Simulation summary

Au-Sn compound AuSn2 [Pbca], (010) face, Sn termination above Au / r²SCAN / displacement of surface tin atoms away from the middle of the slab -0.27 Å
magnesium beryllium nitride MgBe2N2 [P-3m1], (10-12) face, a half layer of Mg termination above Be / r²SCAN / displacement of surface magnesium atoms away from the middle of the slab -0.06 Å
YMgInTe3 [Cmcm], (011) surface, ending in Mg over Te / r²SCAN+rVV10 / displacement of surface magnesium atoms away from the middle of the slab -0.10 Å
hafnium nickel antimonide Hf3NiSb7 [Pnma], (101) face, Sb termination above Sb and Sb / r²SCAN / displacement of surface antimony atoms away from the middle of the slab -0.27 Å